Simulation summary

* NbSiO<sub>4</sub> [I4<sub>1</sub>/amd]: hybrid DFT (HSE06) maximum local magnetic moment 0.56 Bohr magnetons, spontaneous magnetization 0.00 T, FM stabilisation energy against the most favourable competing order -15 meV per magnetic atom
* KHf<sub>3</sub>Ti<sub>6</sub>Sn<sub>2</sub>Bi<sub>3</sub> [C2/m]: DFT (r2SCAN) maximum local magnetic moment 0.98 Bohr magnetons, spontaneous magnetization 0.00 T, absolute DOS spin polarization at E<sub>F</sub> 0.00 %
* FeBeB [Cmcm]: DFT (r2SCAN) maximum local magnetic moment 1.57 Bohr magnetons, absolute DOS spin polarization at E<sub>F</sub> 0.00 %
* FeAlBP<sub>3</sub>O<sub>12</sub> [P6<sub>3</sub>]: r²SCAN+U maximum local magnetic moment 3.99 Bohr magnetons, spontaneous magnetization 0.00 T, FM stabilisation energy against the most favourable competing order -8 meV per magnetic atom